First-principles data

According to r²SCAN+rVV10, potassium tin sulfide (K2Sn2S3) in I213, No. 199 has a shear modulus of elasticity of 4 GPa and an elastic modulus of 11 GPa.

At the HSE06 level, HgK2SSe3Si in Cm, No. 8 shows a volume of 28.8 A^3/atom.

At the MACE-MPA-0 (machine-learned potential) level, Zr3Ga4 in Immm (-1% biaxial strain in the (001) plane) shows a strain energy of 2.795 meV/atom and a mean in-plane stress σ∥ (positive = tensile) of -2.416 GPa.

According to r²SCAN with HSE06 band edges, a lutetium-on-barium antisite defect (Lu_{Ba}) in barium lutetium oxide (BaLu2O4) in Pnma, No. 62 (remark: further charges may be stable) has a no. of unpaired electrons for defect charge +1 of 0.00 and a no. of unpaired electrons for defect charge 0 of 1.

At the r2SCAN level, copper zinc germanide (Cu3ZnGe) in R-3m, No. 166 shows a B0 of 110 GPa.

At the r2SCAN level, lithium platinum silicide (Li3Pt2Si) in I41/amd, No. 141 shows a ρλ product along the least favorable axis of 24.0 ×10⁻¹⁶ Ω m².

At the HSE06 level, CuSc2B4O10 in P21/c shows a clamped-ion dielectric permittivity ε(∞) of 3.65, a refractive index n of 1.91, a birefringence Δn of 0.068, a below-bandgap Fresnel reflectance of 0.098 and an electronic polarizability of 16.0 Å³ per formula unit.

According to r2SCAN, the Sc-Rh-Pt compound Sc8RhPt2 in C2/m, No. 12 has an avg. Im ε_inter for λ from 800 to 2500 nm of 30.

According to r2SCAN, indium iridium oxide (In6IrO12) in R-3, No. 148 has an αa (300 K) of 3.8 10⁻⁶/K, a b-axis CTE at 300 K of 3.8 10⁻⁶/K and a coefficient of thermal expansion (CTE) in the c direction at 300 K of 11.6 10⁻⁶/K.

According to r²SCAN+rVV10, barium gallium arsenide (Ba5Ga2As6) in Pbam, No. 55 has a ΔEf of -1.11 eV atom⁻¹.

At the r²SCAN shifted to the HSE06 gap level, CaEuH2I2O2 in Cm, No. 8 shows a direct absorption edge (α = 1 μm⁻¹) of 3.22 eV, a calculated absorption onset relative to the band gap of 0.42 eV, a direct absorption edge (α = 10 μm⁻¹) of 3.65 eV, an α_direct at λ = 589 nm of 0.00 per μm and an ideal solar cell efficiency for a 0.5 μm thick absorber with direct absorption only of 2.5 %.

At the r2SCAN level, Ca2Pd3O8 in C2/m (at 600 K) shows a median mean free path Λ of thermal energy carriers of 30 nm, a thermal-conductivity-weighted median phonon group velocity of 3.1 km/s and a median lifetime of heat-carrying phonons of 8.0 ps.